First-principles data

At the r2SCAN linear response, Monte Carlo level, LiFeCl3 (No. 38) (transition: Curie) shows a Curie temperature by linear response of 56 K.
At the vdW-DF-cx level, NaCu2TaSe4 (No. 121) shows a density of 5.87 g/cm³ and an energy above competing phases of 82 meV/atom.
According to PBEsol, TaHfC2 (No. 123) (same cell size and shape as TaNbC2) has a bulk modulus of 364 GPa.
At the HSE06 level, Li2SiF6 (No. 146) shows a calculated least direct gap of 11.05 eV.